compound & symmetry & functional & remark & ΔE$_f$ [eV/atom] \\
\hline
F4 Hg1 Rb1 & #15 & DFT (r2SCAN) & - & -1.92 \\
Li2YAlSe2S2 & C2 & MACE-MPA-0 (machine-learned potential) & - & -1.37 \\
As1 Nb1 & #194 & DFT (r2SCAN) & - & -0.72 \\
Ho1 Na2 Nd1 O4 & #119 & DFT (r2SCAN) & - & -2.97 \\
O7 Pd2 Sc2 & #227 & DFT (r2SCAN) & - & -2.06 \\
K3 Se8 Y3 Zr1 & #166 & r2SCAN+rVV10 & - & -1.95 \\
Be2 F8 Li1 Na3 & #14 & DFT (r2SCAN) & - & -3.27 \\
Al7 Co1 Mo1 W2 & #8 & vdW-DF-C09 & doubtful: it includes the strain energy of another functional's geometry & -0.13 \\
Cs1 La1 O8 S2 & #14 & DFT (r2SCAN) & - & -2.30 \\
Hf4SeSTe6 & P3m1 & r2SCAN+D3(BJ) & - & -1.15 \\
CaTiO(PO4) & C2/c & r2SCAN+U & - & -3.14 \\
Bi2 Rb2 Sc2 Te1 & #139 & DFT (PBEsol) & - & -0.63 \\